With r²SCAN+U, we obtain for Rb4LiNp3O12 (I4/mmm) a volume of 16 Å³ per atom.